Calculated properties

compound	symmetry	functional	result
Sr$_{2}$SeTe	P4/nmm	PBEsol	unit cell volume 306.8 Å³; number of formula units Z 2; volume per atom 38.35 Å³
Hf$_{3}$Si$_{3}$N$_{8}$	R3	PBEsol	unit cell volume (hexagonal axes) 481.6 Å³; number of atoms in the cell 42; volume per atom 11.47 Å³
MgInAlSe$_{3}$S	P1	r2SCAN	unit cell volume (7 atoms) 186.4 Å³
Ba2MgCd4Al3	P-4m2	optPBE-vdW	unit cell volume (Z = 1) 272.5 Å³